Compound & Symmetry & Method & Exciton binding energy (lowest direct state) [eV] & BSE refractive index at 589 nm & measured \\
\hline
BaCO3 & Imm2 & HSE06+BSE & 2.217 & 1.755 & BaCO3 (aragonite type, Pnma): refractive index 1.62 (average over the principal directions) \\